We ran DFT (r2SCAN) on Mg2(SO3)(SO4) [P-1] and found that its conduction-band effective mass is 1.30 m_0. When K3CuTe2 [R-3c] is calculated with r2SCAN+rVV10, the conduction-band effective mass is 0.35 m_0. When B5N3PAs [Imm2] is calculated with GFN1-xTB (tight binding), the conduction-band effective mass is 0.87 m_0. When BaAlInO4 [P63] is calculated with DFT-LDA, the conduction-band effective mass is 0.40 m_0. We ran DFT (r2SCAN) on monoclinic Cu2SiS3 [Cc] and found that its conduction-band effective mass is 0.28 m_0. We ran r2SCAN+D4 on TeSO4 [Ima2] and found that its conduction-band effective mass is 0.62 m_0. When AlGa3P2Sb2 [Pm] is calculated with DFT-LDA (remark: doubtful: the gap is so narrow that the bands may be inverted), the conduction-band effective mass is 0.09 m_0. When C13H9N3O4Se [P-1] is calculated with r2SCAN+rVV10, the conduction-band effective mass is 14.00 m_0.